Calculated properties

When trigonal Sc6Hg2B10Bi in No. 156 is calculated with PBEsol, for its lowest face, the E_surf is 0.17 J/m^2 and the work function Φ is 4.43 eV.
We ran r2SCAN, for its lowest face on rock-salt ZrN in Fm-3m and found that its E_surf is 1.59 J/m^2 and its work function Φ is 2.10 eV. As measured, ZrN (Fm-3m) has a work function of 3.9 eV.